With r²SCAN, we obtain for hexagonal intermetallic MoOs3 (space group No. 194) a ρ of 19.26 g/cm^3, an energy above the convex hull of competing phases of -8 meV atom⁻¹, a cohesive energy of 7.48 eV per atom and a density of states at the Fermi level of 0.77 per eV per atom.
Calculations on orthorhombic ZrNb2C3 (zirconium niobium carbide) (space group No. 71) with PBEsol yield a ρ of 7.52 g/cm^3, an energy above the convex hull of competing phases of 18 meV atom⁻¹ and a density of states at the Fermi level of 0.32 per eV per atom.
Calculations on tetragonal CeIr2Ge2 (cerium iridium germanide) (space group No. 129) with r²SCAN yield a ρ of 12.20 g/cm^3, an energy above the convex hull of competing phases of -74 meV atom⁻¹, a cohesive energy of 6.05 eV per atom and a density of states at the Fermi level of 0.68 per eV per atom.
Calculations on Zr2RuCo3 (space group R-3m) with r²SCAN (remark: doubtful: the cells may be in different spin or electronic states, so their differences needn't come from the stated change) yield a ρ of 9.017 g/cm^3, a ⟨dNN⟩ of 2.593 Å, a cell length a of 4.884 Å and a ⟨dNN⟩ (Zr site, 16-fold coordination) of 2.924 Å.
With r²SCAN, we obtain for orthorhombic intermetallic La5MnPb3 (space group No. 57) a ρ of 7.82 g/cm^3.
Calculations on tetragonal MgCu2SiTe4 (space group No. 121) with r²SCAN yield a ρ of 5.15 g/cm^3, an energy above the convex hull of competing phases of 24 meV atom⁻¹ and a cohesive energy of 3.25 eV per atom.
Calculations on amorphous Si84Sr16 oxide with r2SCAN+rVV10 (remark: a learned potential made the glass) yield a mass density of 2.68 g/cm^3.
With r2SCAN+rVV10, we obtain for triclinic SiP2N4S (space group No. 2) a ρ of 2.68 g/cm^3, an energy above the convex hull of competing phases of 34 meV atom⁻¹ and a cohesive energy of 4.91 eV per atom.
With r²SCAN, we obtain for monoclinic Sc3Ti3C4 (scandium titanium carbide) (space group No. 8) a ρ of 3.94 g/cm^3, an energy above the convex hull of competing phases of 70 meV atom⁻¹, a cohesive energy of 6.39 eV per atom and a density of states at the Fermi level of 0.42 per eV per atom.
Calculations on Li5Ti8O16 (space group P1) with r²SCAN yield a ρ of 4.00 g/cm^3, an energy above the convex hull of competing phases of 10 meV atom⁻¹, a cohesive energy of 6.16 eV per atom and a density of states at the Fermi level of 0.11 per eV per atom.
With r²SCAN, we obtain for PbZnO2 (space group P-3m1) a ρ of 6.94 g/cm^3, an energy above the convex hull of competing phases of 62 meV atom⁻¹ and a cohesive energy of 3.87 eV per atom.
Calculations on PdPt3Sc4O14 (space group Pmna) with r²SCAN yield a ρ of 7.62 g/cm^3, an energy above the convex hull of competing phases of -2 meV atom⁻¹ and a cohesive energy of 5.63 eV per atom.
Calculations on Ni (no spin) with r²SCAN yield a ρ of 9.40 g/cm^3, a cohesive energy of 4.51 eV per atom and a density of states at the Fermi level of 3.419 per eV per atom. Experiment gives Ni (Fm-3m) a cohesive energy of 4.44 eV per atom (extrapolated to 0 K). Experiment gives Ni (cubic, Fm-3m) a density of 8.9 g/cm³ (293 K).
Calculations on trigonal Al2MgSbAsSe4 (space group No. 156) with r2SCAN+rVV10 yield a ρ of 4.27 g/cm^3, an energy above the convex hull of competing phases of 30 meV atom⁻¹ and a cohesive energy of 3.75 eV per atom.
With r²SCAN, we obtain for Mg2S2Cl3 (space group P-1) a ρ of 2.03 g/cm^3, an energy above the convex hull of competing phases of 78 meV atom⁻¹ and a cohesive energy of 3.44 eV per atom.
With r²SCAN, we obtain for orthorhombic Mo2WGeSi5 (space group No. 65) a ρ of 7.96 g/cm^3, an energy above the convex hull of competing phases of 27 meV atom⁻¹, a cohesive energy of 5.49 eV per atom and a density of states at the Fermi level of 0.07 per eV per atom.